First-principles data

crystal	symmetry	case	theory	remark	result
Pd2CuIn	P4/mmm	+1% biaxial strain in the (110) plane	TM	-	DOS within ~0.2 eV of EF 0.224 states/eV per atom
FeTi4	No. 87	-	r2SCAN-L	-	DOS within ~0.2 eV of EF 1.300 states/eV per atom
PtCo2Si2	-	(100) surface slab, roughly 13 angstroms thick, using the ordered phase's crystallographic axes, outermost cobalt atoms replaced by ruthenium	HSE06	-	DOS within ~0.2 eV of EF 0.440 states/eV per atom
Ga4Ba3Ge2	No. 12	(001) plane strained biaxially by +1.5%, remaining dimensions unchanged	PBEsol	-	DOS within ~0.2 eV of EF 0.454 states/eV per atom; strain energy 4.228 meV per atom; average in-plane stress (σxx + σyy)/2 (tensile > 0) 1.575 GPa
Ga2Ni3Mn	No. 164	-	AM05	-	DOS within ~0.2 eV of EF 0.598 states/eV per atom; spin polarization around the Fermi energy -24.52 %; largest atomic spin magnetic moment 3.332 μB
Ti5Cd	No. 187	under 10 GPa pressure	OFR2	-	DOS within ~0.2 eV of EF 0.818 states/eV per atom
Sn5GeSi3C	No. 8	biaxial ε∥ = -4.5%, (001) plane	PBEsol	-	DOS within ~0.2 eV of EF 0.097 states/eV per atom; strain energy 37.34 meV per atom; average in-plane stress (σxx + σyy)/2 (tensile > 0) -5.474 GPa
AlCu2Au	No. 216	-	TM	-	DOS within ~0.2 eV of EF 0.265 states/eV per atom; Fermi velocity averaged over the Fermi surface 12.11 10⁵ m/s
Ag4Pd5Mg	No. 123	(110) slab, 4.5 Å slab	r2SCAN+SOC	-	DOS within ~0.2 eV of EF 0.452 states/eV per atom
PtNiCo2W2Ti2	No. 65	biaxial ε∥ = +1%, (001) plane	r2SCAN	-	DOS within ~0.2 eV of EF 0.888 states/eV per atom; strain energy 2.062 meV per atom; average in-plane stress (σxx + σyy)/2 (tensile > 0) 2.499 GPa
V3SnC2Ge2	No. 25	-	HSE06	doubtful: the cell isn't fully relaxed	DOS within ~0.2 eV of EF 0.371 states/eV per atom; spin polarization around the Fermi energy 24.37 %; largest atomic spin magnetic moment 1.667 μB
Ga2NiO4	No. 164	-	rVV10+SOC	-	DOS within ~0.2 eV of EF 0.172 states/eV per atom; largest atomic spin magnetic moment 1.521 μB; max. abs. orbital moment on a single atom 0.115 μB
TaTiNb2C4	No. 156	-	vdW-DF3-opt2	doubtful	DOS within ~0.2 eV of EF 0.466 states/eV per atom
AlZn2Cu3	No. 65	in the Au3Zn2Al lattice	SG4	-	DOS within ~0.2 eV of EF 0.236 states/eV per atom
Ca3Ag2Ga	P4/mmm	+2% biaxial strain in the (100) plane, other dimensions held	HISS	-	DOS within ~0.2 eV of EF 0.531 states/eV per atom; strain energy 5.352 meV per atom; average in-plane stress (σxx + σyy)/2 (tensile > 0) 1.592 GPa
Zr3NO	No. 148	-	MS-B86bl	-	DOS within ~0.2 eV of EF 0.475 states/eV per atom
VYOSe2	No. 12	under 10 GPa pressure	r2SCAN+D3(BJ)	-	DOS within ~0.2 eV of EF 0.111 states/eV per atom; spin polarization around the Fermi energy 82.08 %; largest atomic spin magnetic moment 1.857 μB
Bi5CN4	No. 87	-	r2SCAN-L	doubtful: it relaxed to a cell whose proportions differ from the given one's by over 8%	DOS within ~0.2 eV of EF 0.131 states/eV per atom
Cu2NiSi	No. 119	-	HSE06	-	DOS within ~0.2 eV of EF 0.293 states/eV per atom; Fermi velocity averaged over the Fermi surface 10.00 10⁵ m/s
SnInPd2	No. 123	-	r2SCAN	-	DOS within ~0.2 eV of EF 0.300 states/eV per atom; free-carrier plasma energy averaged over all directions 6.653 eV; in-plane Drude plasma frequency 6.906 eV; c-axis unscreened plasma energy 6.114 eV; product of resistivity and electron mean free path, averaged over directions 11.36 10⁻¹⁶ Ω m²; bulk resistivity × MFP, basal plane 10.72 10⁻¹⁶ Ω m²
Ni3Ag3Sn2	R-3m	(11-20) surface, 4.3 Å film	r2SCAN	-	DOS within ~0.2 eV of EF 0.571 states/eV per atom
NiTi2	No. 63	(110) slab, 8.5 Å slab	r2SCAN	-	DOS within ~0.2 eV of EF 1.151 states/eV per atom
SnBa2P2	No. 71	-	HSE06	-	DOS within ~0.2 eV of EF 0.131 states/eV per atom
Np	No. 129	biaxial ε∥ = +1%, (001) plane	revTPSS	-	DOS within ~0.2 eV of EF 2.203 states/eV per atom; Fermi velocity averaged over the Fermi surface 2.040 10⁵ m/s
Pd2CaGeSi	No. 129	-	r2SCAN	-	DOS within ~0.2 eV of EF 0.430 states/eV per atom
W2VSi6	No. 139	(110) slab, 9.0 Å slab	r2SCAN+SOC	-	DOS within ~0.2 eV of EF 0.568 states/eV per atom
SnHf2S5Te	No. 156	(0001) plane strained biaxially by +4.5%, remaining dimensions unchanged	LDA	-	DOS within ~0.2 eV of EF 0.096 states/eV per atom
InAg7	No. 47	-	LAK	-	DOS within ~0.2 eV of EF 0.258 states/eV per atom
InAg3Sr2	No. 8	-	HSE06	-	DOS within ~0.2 eV of EF 0.480 states/eV per atom; G_VRH 15.07 GPa; Hill-averaged Young's modulus 39.95 GPa; VRH Poisson's ratio 0.326; polycrystalline longitudinal sound velocity 3.069 km s⁻¹; speed of sound (shear waves, polycrystal) 1.560 km s⁻¹
Cu5AgP	No. 123	(100) plane strained biaxially by +2.4%, remaining dimensions unchanged	vdW-DF2	-	DOS within ~0.2 eV of EF 0.367 states/eV per atom; strain energy 9.123 meV per atom; average in-plane stress (σxx + σyy)/2 (tensile > 0) 3.749 GPa
PtTiGe	No. 187	-	PBEsol	-	DOS within ~0.2 eV of EF 0.458 states/eV per atom; G_VRH 70.82 GPa; Hill-averaged Young's modulus 188.6 GPa; elastic stiffness coefficient c11 321.2 GPa; elastic stiffness coefficient c12 204.1 GPa; elastic stiffness coefficient c13 104.3 GPa
CrV3Se8	No. 166	free-standing 2D crystal, 1L	SCAN+rVV10	-	DOS within ~0.2 eV of EF 0.496 states/eV per atom; spin polarization around the Fermi energy 81.28 %; largest atomic spin magnetic moment 2.909 μB